Simulation summary

At the r²SCAN level, orthorhombic Ti$_{6}$SiC$_{4}$ [Cmcm] shows a cell volume of 518.3 Å³, a number of atoms in the cell of 44 and a volume per atom of 11.78 Å³. According to r²SCAN, tetragonal Sr$_{2}$ZrReO$_{6}$ [I4/m] has a cell volume V (20 atoms) of 265.2 Å³. According to r²SCAN, Y3RhAg2In3 [P-62m] has a unit cell volume of 202.4 Å³ and a number of formula units Z of 1. According to PBE, cubic CsO4Cl [F-43m] has a unit cell volume (24 atoms) of 528.2 Å³.